First-principles data

formula & space group & case & method & remark & result \\
\hline
ScGeMoO6 & P42nm & at 600 K & r²SCAN+U & - & phononic part of the thermal conductivity for heat flow along the crystallographic a axis 5.6 W/mK; lattice thermal conductivity along the b axis 5.6 W/mK; phonon thermal conductivity parallel to c 5.5 W/mK \\
BaLa2Sc2O7 & P42/mnm, No. 136 & absolute temperature 300 K & r2SCAN & - & lattice thermal conductivity (k_L) 3.4 W/mK; isotopically pure κ_ph 3.4 W/mK; lattice contribution to the thermal conductivity with 100 nm grains 2.5 W/mK; phonon thermal diffusivity D_ph 1.4 mm²/s; volumetric specific heat at constant volume 2.36 MJ/(m³ K); C_v-weighted anharmonic phonon linewidth as % of frequency 3.2 \\
Sr4CrTaO8 & Cmmm & at 300 K & r²SCAN+U & - & phononic part of the thermal conductivity for heat flow along the crystallographic a axis 4.7 W/mK; lattice thermal conductivity along the b axis 3.4 W/mK; phonon thermal conductivity parallel to c 4.3 W/mK \\
Ba4FeTaO8 & Cmmm, No. 65 & absolute temperature 300 K & r²SCAN+U & - & lattice thermal conductivity (k_L) 4.5 W/mK; isotopically pure κ_ph 4.5 W/mK; lattice contribution to the thermal conductivity with 100 nm grains 3.0 W/mK; phonon thermal diffusivity D_ph 2.0 mm²/s; volumetric specific heat at constant volume 2.22 MJ/(m³ K); C_v-weighted anharmonic phonon linewidth as % of frequency 2.6 \\
BaAl2P2 & P21/c, No. 14 & absolute temperature 600 K & r2SCAN & - & lattice thermal conductivity (k_L) 1.7 W/mK; isotopically pure κ_ph 1.7 W/mK; lattice contribution to the thermal conductivity with 100 nm grains 1.2 W/mK; phonon thermal diffusivity D_ph 1.0 mm²/s; volumetric specific heat at constant volume 1.65 MJ/(m³ K); C_v-weighted anharmonic phonon linewidth as % of frequency 2.9 \\
K3AuSe2 & R-3c, No. 167 & absolute temperature 300 K & r²SCAN+rVV10 & - & phononic part of the thermal conductivity for heat flow along the crystallographic a axis 1.2 W/mK; lattice thermal conductivity along the b axis 1.2 W/mK; phonon thermal conductivity parallel to c 1.5 W/mK \\
ZnSc2GeO6 & R3, No. 146 & absolute temperature 600 K & r2SCAN & - & lattice thermal conductivity (k_L) 2.9 W/mK; isotopically pure κ_ph 2.9 W/mK; lattice contribution to the thermal conductivity with 100 nm grains 2.5 W/mK; phonon thermal diffusivity D_ph 0.83 mm²/s; volumetric specific heat at constant volume 3.55 MJ/(m³ K); C_v-weighted anharmonic phonon linewidth as % of frequency 5.1 \\
iron(II) iodide & C2/m, No. 12 & absolute temperature 300 K & r²SCAN+U+rVV10 & - & phononic part of the thermal conductivity for heat flow along the crystallographic a axis 2.5 W/mK; lattice thermal conductivity along the b axis 2.2 W/mK; phonon thermal conductivity parallel to c 0.61 W/mK \\
KEuSiS4 & P21, No. 4 & absolute temperature 300 K & r2SCAN & - & lattice thermal conductivity (k_L) 0.74 W/mK; isotopically pure κ_ph 0.74 W/mK; lattice contribution to the thermal conductivity with 100 nm grains 0.59 W/mK; phonon thermal diffusivity D_ph 0.51 mm²/s; volumetric specific heat at constant volume 1.43 MJ/(m³ K); C_v-weighted anharmonic phonon linewidth as % of frequency 3.7 \\
BiSnSbO6 & P-31c, No. 163 & absolute temperature 300 K & r2SCAN & - & phononic part of the thermal conductivity for heat flow along the crystallographic a axis 6.2 W/mK; lattice thermal conductivity along the b axis 6.2 W/mK; phonon thermal conductivity parallel to c 5.0 W/mK \\
Ba2Sr(BO3)2 & C2/m, No. 12 & absolute temperature 300 K & r2SCAN & - & lattice thermal conductivity (k_L) 1.9 W/mK; isotopically pure κ_ph 1.9 W/mK; lattice contribution to the thermal conductivity with 100 nm grains 1.5 W/mK; phonon thermal diffusivity D_ph 0.95 mm²/s; volumetric specific heat at constant volume 2.00 MJ/(m³ K); C_v-weighted anharmonic phonon linewidth as % of frequency 4.5 \\
Ba3InS4Cl & I4/mcm, No. 140 & absolute temperature 300 K & r²SCAN+rVV10 & - & lattice thermal conductivity (k_L) 0.71 W/mK; isotopically pure κ_ph 0.71 W/mK; lattice contribution to the thermal conductivity with 100 nm grains 0.61 W/mK; phonon thermal diffusivity D_ph 0.50 mm²/s; volumetric specific heat at constant volume 1.41 MJ/(m³ K); C_v-weighted anharmonic phonon linewidth as % of frequency 7.9 \\
CdSnAsP & I212121, No. 24 & absolute temperature 600 K & r²SCAN+rVV10 & - & phononic part of the thermal conductivity for heat flow along the crystallographic a axis 4.2 W/mK; lattice thermal conductivity along the b axis 4.7 W/mK; phonon thermal conductivity parallel to c 4.4 W/mK \\
full-Heusler Fe2TaAl & Fm-3m, No. 225 & absolute temperature 600 K & r2SCAN & - & lattice thermal conductivity (k_L) 16 W/mK; isotopically pure κ_ph 16 W/mK; lattice contribution to the thermal conductivity with 100 nm grains 8.9 W/mK; phonon thermal diffusivity D_ph 5.1 mm²/s; volumetric specific heat at constant volume 3.17 MJ/(m³ K); C_v-weighted anharmonic phonon linewidth as % of frequency 0.69 \\
MnHfO3 & R-3 & at 300 K & r²SCAN+U & - & lattice thermal conductivity (k_L) 6.5 W/mK; isotopically pure κ_ph 6.5 W/mK; lattice contribution to the thermal conductivity with 100 nm grains 3.7 W/mK; phonon thermal diffusivity D_ph 2.4 mm²/s; volumetric specific heat at constant volume 2.71 MJ/(m³ K); C_v-weighted anharmonic phonon linewidth as % of frequency 2.5 \\
BaAgB9O15 & R3c, No. 161 & absolute temperature 300 K & r2SCAN & - & phononic part of the thermal conductivity for heat flow along the crystallographic a axis 1.0 W/mK; lattice thermal conductivity along the b axis 1.0 W/mK \\
wolframite-type ScTaO4 & P2/c & at 300 K & r2SCAN & - & lattice thermal conductivity (k_L) 9.4 W/mK; isotopically pure κ_ph 9.5 W/mK; lattice contribution to the thermal conductivity with 100 nm grains 6.1 W/mK; phonon thermal diffusivity D_ph 3.6 mm²/s; volumetric specific heat at constant volume 2.66 MJ/(m³ K); C_v-weighted anharmonic phonon linewidth as % of frequency 1.6 \\
Hf2Pd2GaSb & I-42d, No. 122 & absolute temperature 600 K & r2SCAN & - & lattice thermal conductivity (k_L) 4.8 W/mK; isotopically pure κ_ph 4.8 W/mK; lattice contribution to the thermal conductivity with 100 nm grains 3.1 W/mK; phonon thermal diffusivity D_ph 2.4 mm²/s; volumetric specific heat at constant volume 2.03 MJ/(m³ K); C_v-weighted anharmonic phonon linewidth as % of frequency 1.3 \\
Sr2FePdO6 & R-3, No. 148 & absolute temperature 300 K & r²SCAN+U & These force constants put the top of the spectrum at 605 cm⁻¹, where frozen waves give 657, so the fit is doubtful; metallic, and in good metals electrons carry most of the heat; the lattice part leaves out scattering by electrons, so may be too high & lattice thermal conductivity (k_L) 1.6 W/mK; isotopically pure κ_ph 1.6 W/mK; lattice contribution to the thermal conductivity with 100 nm grains 1.5 W/mK; phonon thermal diffusivity D_ph 0.55 mm²/s; volumetric specific heat at constant volume 2.88 MJ/(m³ K); C_v-weighted anharmonic phonon linewidth as % of frequency 6.6 \\